Li3ErI6 in C2 by r2SCAN+rVV10 -> lowest optical vibration at Γ 46 cm⁻¹, highest vibration at Γ, with the longitudinal shift 260 cm⁻¹, mean frequency of the polar vibrations 121 cm⁻¹